DFT results

Calculations on KO₆UV (P2₁/c) with r2SCAN meta-GGA yield a volume of the unit cell (Z = 4) of 573.1 Å³. Calculations on Al₅GaNP₅ (P3m1) with GFN1-xTB (tight binding) yield a volume of the unit cell (12 atoms) of 242.4 Å³. With r2SCAN meta-GGA, we obtain for TaHfMoC3 (P3m1) a volume of the unit cell (6 atoms) of 67.50 Å³ and a volume per atom of 11.25 Å³. Calculations on SrCa2Ga2 (C2/m) with r2SCAN meta-GGA yield a volume of the unit cell of 320.8 Å³ and a number of formula units Z of 2. With DFT-LDA, we obtain for GaInSb₂ (P3m1) a volume of the unit cell of 123.0 Å³ and a number of formula units Z of 1. With rVV10, we obtain for Se₄TaTe₂Zr₂ (C2/m) a volume of the unit cell of 486.7 Å³ and a number of atoms in the cell of 18. Calculations on CuHg₇ (I4/mmm) with r2SCAN meta-GGA (remark: doubtful: it relaxed to a cell whose proportions differ from the given one's by over 8%) yield a volume of the unit cell of 369.0 Å³ and a number of atoms in the cell of 16. Calculations on Ca2Co15Ni2 (R-3m) with DFT (PBE) yield a volume of the unit cell (hexagonal axes, Z = 3) of 731.9 Å³. Calculations on LiCaVO4 (Cmcm) with r2SCAN+U yield a volume of the unit cell (Z = 4) of 356.7 Å³. With r2SCAN meta-GGA, we obtain for spinel Co₂GeO₄ a volume of the unit cell (Z = 8) of 574.6 Å³. With DFT (PBEsol), we obtain for HfLa₄O₁₀Zr (Amm2) a volume of the unit cell of 552.3 Å³ and a number of formula units Z of 2. With HSE06 hybrid DFT, we obtain for Al₃CoW₄ (Cm) a volume of the unit cell of 238.3 Å³ and a number of formula units Z of 2.